DFT results

KO$_{12}$P$_{3}$Sn$_{2}$ (space group R$\bar{3}$c); r2SCAN shifted to the HSE06 gap; onset of direct absorption at 1 per μm 6.54 eV; calculated onset above band gap 1.20 eV; onset of direct absorption at 10 per μm 6.98 eV; direct absorption at 589 nm 0.00 per μm; efficiency of an ideal solar cell 0.5 μm thick by direct absorption 0.0 %
Y2Ir2Al3 (space group C2/m); DFT (r2SCAN); mean Bader basin volume (Y) 15.7 Å³; mean Bader basin volume (Ir) 34.9 Å³; mean Bader basin volume (Al) 10.9 Å³
PrAl3Br12 (space group P3121); r2SCAN+rVV10; electrons per atom (filled shells, Pr 5d) 1.7; electrons per atom (filled shells, Al 3p) 1.5; electrons per atom (filled shells, Br 4p) 5.3; band centre from the valence band top (filled shells, Br 4p) -1.72 eV
GaLaRh$_{2}$ (space group R$\bar{3}$m); DFT (r2SCAN); states at the Fermi level 0.43 per eV per atom
PbFeNpO6 (space group P-31c); hybrid DFT (HSE06); calculated least direct gap 2.05 eV; calculated band gap with spin-orbit coupling 1.86 eV
Al$_{7}$Ca$_{2}$Mg$_{12}$ (space group P$\bar{3}$); DFT (r2SCAN); unscreened plasma energy of free electrons 5.09 eV; least unscreened plasma energy over polarisations 4.41 eV; lowest plasmon 12.20 eV; plasmonic quality −ε1/ε2 at 633 nm 0.75; sunlight absorbed by an opaque piece 25 %; daylight through a 10 nm film 13 %
Al$_{3}$Fe$_{4}$ (space group I4/mmm); MS-PBEl; net magnetic moment 1.3 μB/atom
HfO$_{4}$Zr (space group Pc), substitutional W impurity at the Hf site adjacent to a substitutional La impurity at the Hf site, an ordered alloy; hybrid DFT (HSE06) (remark: some electrons of La_Hf–W_Hf(-5) may be the host's own; La_Hf–W_Hf(-5) may not be converged; some electrons of W_Hf(-6) may be the host's own; W_Hf(-6) may not be converged; the host may rearrange around W_Hf(-6)); binding energy (positive if they attract) (Fermi level at the conduction band's bottom) -0.02 eV
InNaO$_{2}$ (space group R$\bar{3}$m), at 300 K; DFT (r2SCAN); frequency below which heat is carried (50%) 98 cm-1; frequency below which heat is carried (90%) 192 cm-1
B$_{2}$NP (space group P$\bar{4}$m2); B3PW91; calculated smallest direct gap 1.942 eV
C2H3KN8O2 (space group P-1); r2SCAN+rVV10 and r2SCAN; strongest infrared line 2910 cm-1; strongest infrared line's intensity 3326 km/mol; total infrared intensity 10856 km/mol; highest polar longitudinal frequency 3601 cm-1
Gd$_{3}$LaO$_{16}$V$_{4}$ (space group C222); DFT (r2SCAN); mean Bader basin volume (La) 17.4 Å³; mean Bader basin volume (Gd) 14.1 Å³; mean Bader basin volume (V) 7.5 Å³; mean Bader basin volume (O) 15.6 Å³